Calculated properties

With r2SCAN, we obtain for Al3Au4Ca2 (space group Cmce) a V_zz(Ca) of 0.99 ×10²¹ V/m², an EFG asymmetry parameter η at the Ca site of 0.74, an absolute value of eQV_zz/h at the calcium nucleus of 0.972 MHz and a highest pure quadrupole resonance frequency of calcium of 0.196 MHz.